Computed values

r2SCAN predicts that ScSn [Cmcm, orthorhombic] has a spin polarisation of the current, negative for the minority spin of 0.00 %, a lowest plasma frequency of any direction of 2.52 eV, a highest plasma frequency of any direction of 5.09 eV, a resistivity times mean free path of 17.8 10⁻¹⁶ Ω m², a resistivity times mean free path, along the best axis of 9.3 10⁻¹⁶ Ω m² and a resistivity times mean free path, along the worst axis of 35.2 10⁻¹⁶ Ω m².